First-principles data

We ran optB88-vdW on HfTeSe (C2/m) and found that its unit cell volume (12 atoms) is 344.5 Å³. We ran r2SCAN meta-GGA on Cs2Os2O9 (P1) and found that its unit cell volume is 253.9 Å³ and its number of atoms in the cell is 13. We ran r2SCAN+U on Ba₂CuMgNi₂F₁₄ (P1̄) and found that its unit cell volume (40 atoms) is 505.6 Å³. We ran r2SCAN meta-GGA on ScZr₃N₄ (Pm3̄m) and found that its unit cell volume is 95.03 Å³ and its number of formula units Z is 1. When β-strontium carbodiimide is calculated with PET-MAD-S 1.6 (machine-learned potential), the unit cell volume (hexagonal axes, Z = 3) is 208.2 Å³. When Cs₂Cu₂Mo₃O₁₂ (P2₁2₁2₁) is calculated with r2SCAN+U, the unit cell volume is 1290 Å³ and the number of atoms in the cell is 76. When Li₄Cr₂Sn₃V₃O₁₆ (P1) is calculated with r2SCAN+U, the unit cell volume (Z = 1) is 299.0 Å³. When CsCuSe (Cmcm) is calculated with HSE06 hybrid DFT, the unit cell volume is 453.9 Å³, the number of formula units Z is 4 and the volume per atom is 37.83 Å³.